First-principles data

r2SCAN gives intermetallic EuGa2Al2 in I4/mmm a mass density of 5.75 g/cm³.

MACE-MPA-0 (machine-learned potential) predicts that intermetallic MnCu5 in Cmmm has a wavenumber of the lowest-lying optical phonon at the Brillouin zone centre (negative if imaginary) of 139.2 1/cm.